Simulation summary

Within r2SCAN meta-GGA, CaAg2GaF8 [P2/m] is found to have a volume of 14.4 Å³/atom.
Within HSE06 hybrid DFT, a substitutional Hf impurity at the Nd site in monoclinic Nd(SO4)(OH) (neodymium sulfate hydroxide) [P2_1/c] (remark: 4f levels left out) is found to have a transition level above valence band (+1/-1) of 5.23 eV and a transition level below conduction band (+1/-1) of 2.15 eV.
Within r2SCAN+rVV10, monoclinic Sr2SnSbAs [P2_1/m] is found to have a rms displacement at 298 K (Sb, a) of 0.131 Å, a rms displacement at 298 K (Sb, b) of 0.115 Å, a rms displacement at 298 K (Sb, c) of 0.127 Å, a rms displacement at 298 K (As, a) of 0.128 Å, a rms displacement at 298 K (As, b) of 0.114 Å and a rms displacement at 298 K (As, c) of 0.115 Å.
A (100) slab of triclinic CuTiF6 (copper(II) hexafluorotitanate) [P-1] (terminated by half a layer of Cu over F) was studied in r2SCAN meta-GGA, where its moment within spheres of topmost atoms (Cu) equals 0.76 μB.